Formula & Space group & Theory & Result \\
\hline
NaAuTe & Cmcm & r2SCAN & volume of the conventional unit cell (12 atoms) 355.0 Å³; volume per atom 29.58 Å³ \\
YTiSbO6 & P-31c & r2SCAN & volume of the conventional unit cell 225.0 Å³; number of atoms in the cell 18; volume per atom 12.50 Å³ \\
SrPbF$_6$ & #166 & PBEsol+U & volume of the conventional unit cell (hexagonal axes) 347.3 Å³; number of atoms in the cell 24 \\
BaCaGa$_3$ & #63 & r2SCAN & volume of the conventional unit cell 561.8 Å³; number of atoms in the cell 20 \\